TaWS4 (space group P-6m2) was studied in rev-vdW-DF2, where its unit cell volume (6 atoms) equals 110.7 Å³. Al5As2Bi3 (space group R3m) was studied in SG4, where its unit-cell volume (hexagonal axes, Z = 3) equals 837.4 Å³. Within DFT-HSE06, TiTaRuAl (space group Pmmm) is found to have a cell volume V (Z = 1) of 61.41 Å³. MnCo2Pt5 (space group Cmmm) was studied in DFT-PBEsol, where its volume of the conventional unit cell (Z = 2) equals 220.3 Å³. Within SOGGA, LaReSi2 (space group Cmcm) is found to have a unit cell volume (Z = 4) of 300.2 Å³ and a volume per atom of 18.76 Å³. Within DFT-r2SCAN, TaVCSi (space group P-3m1) is found to have a conventional cell volume of 99.88 Å³, a number of atoms in the cell of 8 and a volume per atom of 12.49 Å³. Within r2SCAN+U, Sr2CoWO6 (space group C2/m) is found to have a cell volume of 249.8 Å³ and a number of formula units Z of 2. ordered K0.75Na1.25S (space group P-43m) was studied in DFT (LDA), where its volume of the conventional unit cell equals 304.3 Å³ and its number of atoms in the cell equals 12. Within DFT-PBEsol, HfNbN (space group P4/nmm) is found to have a unit cell volume (Z = 2) of 82.81 Å³. Within BEEF-vdW, RhAs3 (space group Im-3) is found to have a volume of the conventional unit cell (Z = 8) of 641.3 Å³. Within PET-OMAD-S (machine-learned potential), ordered Mg0.5Cd0.5S (space group P3m1) is found to have a conventional cell volume (4 atoms) of 94.56 Å³. Ba2PbTiO6 (space group Fm-3m) was studied in PET-OMAD-S (machine-learned potential), where its cell volume equals 562.1 Å³, its number of formula units Z equals 4 and its volume per atom equals 14.05 Å³. Within DFT-PBEsol, AlSi5Mo2Ru4 (space group I4/mmm) is found to have a unit-cell volume of 308.8 Å³ and a number of formula units Z of 2. Within SevenNet-l3i5 (machine-learned potential), Fe4CoGa5 (space group P4/mmm) is found to have a cell volume V (Z = 1) of 122.7 Å³. MgLa3Fe (space group Pm-3m) was studied in WC, where its unit cell volume equals 146.2 Å³ and its number of formula units Z equals 1. Bi4Se3 (space group R-3m) was studied in DFT-PBEsol, where its unit cell volume (hexagonal axes, Z = 3) equals 621.4 Å³. Li2O (space group P42/mnm) was studied in N12, where its conventional cell volume equals 55.77 Å³ and its number of formula units Z equals 2. Within DFT-r2SCAN, Hf3ZrO (space group C2/m) is found to have a unit-cell volume of 369.8 Å³, a number of atoms in the cell of 20 and a volume per atom of 18.49 Å³. Within DFT-PBE, cubic perovskite PbSnO3 (space group Pm-3m) is found to have a unit cell volume (5 atoms) of 69.87 Å³. Ga5AlP3As3 (space group Pm) was studied in GFN1-xTB (tight binding), where its volume of the unit cell (12 atoms) equals 274.3 Å³ and its volume per atom equals 22.86 Å³. Within MACE-MPA-0 (machine-learned potential), FeB-type TiSi is found to have a cell volume V (Z = 4) of 117.8 Å³. Within revPBE, Li2TiGeO5 (space group P4/nmm) is found to have a unit cell volume (18 atoms) of 207.4 Å³. Within PBE+D3, Ni2Mo3O8 (space group P63mc) (remark: D3 may have made this false) is found to have a unit cell volume (Z = 2) of 281.1 Å³ and a volume per atom of 10.81 Å³. Pb2SeS3 (space group Pmc21) was studied in DFT-PBEsol, where its unit cell volume equals 284.6 Å³ and its number of atoms in the cell equals 12.